Calculations on a missing S atom in Ag$_{2}$Ga$_{2}$Se$_{3}$S (space group C2, No. 5) with r2SCAN with HSE06 band edges yield a number of unpaired electrons (q = +2) of 0.00, a number of unpaired electrons (q = 0) of 0.00 and a number of unpaired electrons (q = -1) of 1.
Calculations on an Ir-on-Y antisite defect in Y$_{3}$IrO$_{6}$ (space group R-3, No. 148) with r2SCAN with HSE06 band edges yield a number of unpaired electrons (q = +1) of 1, a number of unpaired electrons (q = 0) of 2, a number of unpaired electrons (q = -1) of 1, a number of unpaired electrons (q = -2) of 0.00 and a number of unpaired electrons (q = -4) of 0.00.
Calculations on Na vacancy in NaPO3 (space group P-1) (site 2i at 0.06 0.25 0.28) with r2SCAN with HSE06 band edges (remark: further charges may be stable) yield a number of unpaired electrons (q = 0) of 1 and a number of unpaired electrons (q = -1) of 0.00.
With r2SCAN with HSE06 band edges, we obtain for a missing Sr atom in Sr$_{3}$Ga$_{2}$O$_{6}$ (space group I4/mmm, No. 139) (Wyckoff 4e, x = 0, y = 0, z = 0.18) (remark: further charges may be stable) a number of unpaired electrons (q = -1) of 1 and a number of unpaired electrons (q = -2) of 0.00.
With r2SCAN+rVV10 with HSE06 band edges, we obtain for a N atom occupying a Se lattice site in Y$_{2}$Se$_{3}$ (space group Fddd, No. 70) (site multiplicity 32, Wyckoff letter h, frac. coords 0.12 0.37 0.21) (remark: further charges may be stable) a number of unpaired electrons (q = 0) of 1 and a number of unpaired electrons (q = -1) of 0.00.
Calculations on a missing S atom in RbPt$_{2}$S$_{3}$ (space group R-3m, No. 166) with r2SCAN with HSE06 band edges yield a number of unpaired electrons (q = +2) of 0.00, a number of unpaired electrons (q = +1) of 1, a number of unpaired electrons (q = 0) of 0.00 and a number of unpaired electrons (q = -1) of 1.
Calculations on a Ge-on-As antisite defect in Na$_{8}$GeAs$_{4}$ (space group Fd-3m, No. 227) with r2SCAN with HSE06 band edges (remark: further charges may be stable) yield a number of unpaired electrons (q = 0) of 1.
Calculations on interstitial Al in YAlO3 (space group Pnma) with r2SCAN with HSE06 band edges (remark: further charges may be stable) yield a number of unpaired electrons (q = +3) of 0.00, a number of unpaired electrons (q = +2) of 1 and a number of unpaired electrons (q = +1) of 0.00.
Calculations on H at an interstitial site in CaAu$_{2}$O$_{4}$ (space group I4$_{1}$/a, No. 88) with r2SCAN with HSE06 band edges yield a number of unpaired electrons (q = +1) of 0.00 and a number of unpaired electrons (q = 0) of 1.
With r2SCAN+rVV10 with HSE06 band edges, we obtain for a missing Zn atom in ordered Hg$_{0.5}$Zn$_{0.5}$Se (space group Pna2$_{1}$, No. 33) a number of unpaired electrons (q = +2) of 0.00, a number of unpaired electrons (q = 0) of 0.00, a number of unpaired electrons (q = -1) of 1 and a number of unpaired electrons (q = -2) of 0.00.
With r2SCAN+rVV10 with HSE06 band edges, we obtain for a Fe atom occupying a Zn lattice site in Zn$_{3}$TeSe$_{2}$ (space group Cc, No. 9) (on the 4a site, fractional coordinates 0.03, 0.41, 0.02) a number of unpaired electrons (q = +1) of 5, a number of unpaired electrons (q = 0) of 4 and a number of unpaired electrons (q = -1) of 3.
With r2SCAN+rVV10 with HSE06 band edges, we obtain for a Co atom occupying an In lattice site in Ag$_{2}$In$_{2}$TeSe$_{3}$ (space group C2, No. 5) a number of unpaired electrons (q = 0) of 4 and a number of unpaired electrons (q = -1) of 3.
With r2SCAN with HSE06 band edges, we obtain for a vanadium atom occupying a Sb lattice site in Ba$_{2}$NdSbO$_{6}$ (space group R-3, No. 148) (remark: further charges may be stable) a number of unpaired electrons (q = +2) of 0.00, a number of unpaired electrons (q = 0) of 0.00, a number of unpaired electrons (q = -1) of 1, a number of unpaired electrons (q = -2) of 2 and a number of unpaired electrons (q = -4) of 2.
Calculations on P on Se's site in BaB2Se6 (space group Cmce) (site 16g at 0.21 0.19 0.59) with r2SCAN with HSE06 band edges yield a number of unpaired electrons (q = +1) of 0.00, a number of unpaired electrons (q = 0) of 1 and a number of unpaired electrons (q = -1) of 0.00.
Calculations on a Cu-on-Mg antisite defect in CuMg$_{2}$AlSe$_{4}$ (space group I-42m, No. 121) with r2SCAN with HSE06 band edges (remark: further charges may be stable) yield a number of unpaired electrons (q = 0) of 1 and a number of unpaired electrons (q = -1) of 0.00.
With r2SCAN with HSE06 band edges, we obtain for an Al interstitial in Ca$_{3}$Al$_{2}$As$_{4}$ (space group C2/c, No. 15) a number of unpaired electrons (q = +3) of 0.00, a number of unpaired electrons (q = +2) of 1, a number of unpaired electrons (q = +1) of 0.00, a number of unpaired electrons (q = 0) of 1 and a number of unpaired electrons (q = -1) of 0.00.
Calculations on an Ag-on-Mg antisite defect in Ag$_{2}$MgGeO$_{4}$ (space group I-4, No. 82) with r2SCAN with HSE06 band edges yield a number of unpaired electrons (q = 0) of 1 and a number of unpaired electrons (q = -1) of 0.00.
With r2SCAN with HSE06 band edges, we obtain for a Cr atom occupying a Ge lattice site in alpha-quartz GeO$_{2}$ a number of unpaired electrons (q = +2) of 0.00, a number of unpaired electrons (q = +1) of 1, a number of unpaired electrons (q = 0) of 2 and a number of unpaired electrons (q = -1) of 3.
Calculations on a Ni atom occupying a Lu lattice site in LuBi(BO$_{3}$)$_{2}$ (space group R-3, No. 148) with r2SCAN with HSE06 band edges yield a number of unpaired electrons (q = +1) of 0.00, a number of unpaired electrons (q = 0) of 1 and a number of unpaired electrons (q = -1) of 2.
Calculations on a Sn atom occupying an In lattice site in Rb$_{2}$In$_{2}$(Te$_{4}$O$_{10}$)(TeO$_{3}$)$_{2}$ (space group P-1, No. 2) (on the 1a site, fractional coordinates 0, 0, 0) with r2SCAN with HSE06 band edges yield a number of unpaired electrons (q = +1) of 0.00, a number of unpaired electrons (q = 0) of 1 and a number of unpaired electrons (q = -1) of 0.00.
With r2SCAN with HSE06 band edges, we obtain for a Sr interstitial in scheelite SrWO$_{4}$ (remark: further charges may be stable) a number of unpaired electrons (q = +2) of 0.00, a number of unpaired electrons (q = +1) of 1 and a number of unpaired electrons (q = 0) of 2.
Calculations on a Ni atom occupying a Zr lattice site in BaZrO$_{3}$ (space group I4/mcm, No. 140) with r2SCAN with HSE06 band edges (remark: further charges may be stable) yield a number of unpaired electrons (q = +2) of 0.00, a number of unpaired electrons (q = 0) of 0.00 and a number of unpaired electrons (q = -2) of 2.
With r2SCAN with HSE06 band edges, we obtain for a Cl atom occupying an O lattice site in tetragonal BaMoO$_{4}$ a number of unpaired electrons (q = +1) of 0.00 and a number of unpaired electrons (q = 0) of 1.
Calculations on a missing Ca atom in BaCa$_{5}$Te$_{6}$ (space group C2/m, No. 12) (4g site at (0, 0.33, 0)) with r2SCAN+rVV10 with HSE06 band edges yield a number of unpaired electrons (q = -1) of 1 and a number of unpaired electrons (q = -2) of 0.00.
Calculations on a missing Al atom in InAl$_{2}$P$_{3}$ (space group Cc, No. 9) (on the 4a site, fractional coordinates 0.0, 0.25, 0.5) with r2SCAN with HSE06 band edges yield a number of unpaired electrons (q = +1) of 0.00, a number of unpaired electrons (q = -1) of 0.00, a number of unpaired electrons (q = -2) of 1 and a number of unpaired electrons (q = -3) of 0.00.
Calculations on a missing O atom in Mg$_{4}$Nb$_{2}$O$_{9}$ (space group P-3c1, No. 165) (Wyckoff 6f, x = 0.29, y = 0, z = 0.25) with r2SCAN with HSE06 band edges (remark: further charges may be stable) yield a number of unpaired electrons (q = +2) of 0.00, a number of unpaired electrons (q = +1) of 1 and a number of unpaired electrons (q = 0) of 0.00.
Calculations on a F atom occupying an O lattice site in Ca$_{4}$Al$_{6}$O$_{13}$ (space group I-43m, No. 217) (on the 2a site, fractional coordinates 0, 0, 0) with r2SCAN with HSE06 band edges (remark: further charges may be stable) yield a number of unpaired electrons (q = +1) of 0.00 and a number of unpaired electrons (q = 0) of 1.
With r2SCAN with HSE06 band edges, we obtain for a missing O atom in In$_{6}$MoO$_{12}$ (space group R-3, No. 148) (18f lattice site located at 0.02, 0.18, 0.88) (remark: further charges may be stable) a number of unpaired electrons (q = +2) of 0.00 and a number of unpaired electrons (q = +1) of 1.
Calculations on a Cl atom occupying an O lattice site in ZnAs$_{2}$O$_{4}$ (space group P2$_{1}$/c, No. 14) (Wyckoff 4e, x = 0.01, y = 0.23, z = 0.81) with r2SCAN+rVV10 with HSE06 band edges yield a number of unpaired electrons (q = +1) of 0.00, a number of unpaired electrons (q = 0) of 1 and a number of unpaired electrons (q = -1) of 0.00.
With r2SCAN+rVV10 with HSE06 band edges, we obtain for a missing Hf atom in HfSe$_{3}$ (space group P2$_{1}$/m, No. 11) a number of unpaired electrons (q = 0) of 0.00, a number of unpaired electrons (q = -1) of 1 and a number of unpaired electrons (q = -2) of 0.00.
Calculations on a missing Sb atom in Li$_{2}$Ba$_{2}$SbAs (space group P-6m2, No. 187) with r2SCAN+rVV10 with HSE06 band edges (remark: further charges may be stable) yield a number of unpaired electrons (q = +2) of 1 and a number of unpaired electrons (q = +1) of 0.00.
Calculations on a missing Cd atom in ordered Mg$_{0.5}$Cd$_{0.5}$Te (space group P-4m2, No. 115) with r2SCAN+rVV10 with HSE06 band edges (remark: further charges may be stable) yield a number of unpaired electrons (q = +2) of 0.00, a number of unpaired electrons (q = -1) of 1 and a number of unpaired electrons (q = -2) of 0.00.